Computed values

According to r²SCAN, trigonal Al2PAs (P3m1, No. 156) has a unit cell volume of 260.3 Å³ and a number of atoms in the cell of 12. At the PET-MAD-S 1.6 (machine-learned potential) level, monoclinic Li2CdSnS3Se (Cm, No. 8) shows a cell volume of 375.8 Å³, a number of formula units Z of 2 and a volume per atom of 23.49 Å³. At the GFN1-xTB (tight binding) level, triclinic GaAl4As2P3 (P1, No. 1) shows a unit-cell volume of 216.6 Å³ and a number of atoms in the cell of 10. At the r2SCAN+rVV10 level, monoclinic AgRhTe4 (P2/m, No. 10) shows a volume of the unit cell of 157.1 Å³ and a number of formula units Z of 1. According to HSE06, hexagonal Ti6CuTeSe (P-6, No. 174) has a volume of the conventional unit cell (Z = 1) of 148.1 Å³. According to WC, CaAuSi3 (I4mm) has a unit cell volume (10 atoms) of 184.9 Å³ and a volume per atom of 18.49 Å³. According to N12, orthorhombic La2GaTe (Cmcm, No. 63) has a unit cell volume of 484.0 Å³ and a number of atoms in the cell of 16. According to GFN1-xTB (tight binding), diamond-cubic Ge (Fd-3m) has a unit cell volume (8 atoms) of 195.0 Å³. According to r²SCAN, cubic Nb3CrFe2C (Fd-3m, No. 227) has a unit cell volume (Z = 16) of 1519 Å³ and a volume per atom of 13.56 Å³. According to HISS, Sn3GeSi (R3m) has a unit cell volume (hexagonal axes) of 860.3 Å³, a number of formula units Z of 6 and a volume per atom of 28.68 Å³. At the GGA-PBEsol level, 2H-GaSb shows a unit cell volume (4 atoms) of 114.0 Å³. At the mBEEF level, trigonal Sr2CuH6 (P-3m1, No. 164) shows a volume of the conventional unit cell (Z = 1) of 104.3 Å³ and a volume per atom of 11.59 Å³. At the r²SCAN level, SrTb2O4 (Pnma) shows a volume of the conventional unit cell of 414.1 Å³ and a number of formula units Z of 4. According to optB86b-vdW, cubic ZrO2 has a conventional cell volume (12 atoms) of 132.0 Å³ and a volume per atom of 11.00 Å³. According to PET-MAD-S 1.6 (machine-learned potential), BaSi2 (I41/amd) has a cell volume V (12 atoms) of 310.6 Å³. At the optB88-vdW level, trigonal Ta2W7 (P-3m1, No. 164) shows a unit cell volume (9 atoms) of 148.6 Å³. At the r2SCAN+rVV10 level, rhombohedral Nb6Pt7 (R-3m, No. 166) shows a cell volume V (hexagonal axes, 39 atoms) of 643.7 Å³. At the r²SCAN level, rhombohedral CdInSbTe (R3m, No. 160) shows a cell volume V (hexagonal axes, Z = 3) of 423.5 Å³. At the r2SCAN-L level, orthorhombic Be4Se3S (Amm2, No. 38) shows a cell volume (16 atoms) of 275.7 Å³. At the RPBE level, tetragonal MgCdO2 (P4/mmm, No. 123) shows a cell volume V of 49.76 Å³, a number of atoms in the cell of 4 and a volume per atom of 12.44 Å³. According to r²SCAN, hexagonal Nb3F7 (P-6, No. 174) has a conventional cell volume (Z = 1) of 150.2 Å³. At the GGA-PBE level, monoclinic Y2Al3Si2 (C2/m, No. 12) shows a cell volume V (14 atoms) of 268.5 Å³. At the PET-OMat-S (machine-learned potential) level, monoclinic Ag2BiTlSe4 (C2/m, No. 12) shows a unit-cell volume (16 atoms) of 392.8 Å³ and a volume per atom of 24.55 Å³. According to r²SCAN, rhombohedral Na2UTiO6 (R-3, No. 148) has a unit cell volume (hexagonal axes) of 370.5 Å³ and a number of formula units Z of 3. According to GGA-PBEsol, W3RuS4 (P-1) has a volume of the conventional unit cell (Z = 2) of 250.5 Å³. At the r²SCAN level, cubic Mn7Fe (Fm-3m, No. 225) shows a cell volume of 334.4 Å³ and a number of atoms in the cell of 32. According to GGA-PBEsol, tetragonal PrOF (P4/nmm, No. 129) has a conventional cell volume (6 atoms) of 77.01 Å³. According to GGA-PBEsol, tetragonal Cd2Hg2ZnS5 (I-4m2, No. 119) has a unit cell volume of 474.9 Å³ and a number of atoms in the cell of 20. According to r2SCAN+D3(BJ), WMoS2Se2 (Pm) has a unit cell volume of 114.9 Å³ and a number of atoms in the cell of 6. At the r²SCAN level, orthorhombic MnPt5Cu4 (Pmma, No. 51) shows a volume of the conventional unit cell of 274.0 Å³ and a number of formula units Z of 2. At the B3LYP level, orthorhombic Ba2SmInSe5 (Cmc21, No. 36) shows a cell volume (36 atoms) of 1177 Å³. According to GGA-PBEsol, MgZnSe2 (R3m) has a unit-cell volume (hexagonal axes) of 581.5 Å³, a number of atoms in the cell of 24 and a volume per atom of 24.23 Å³.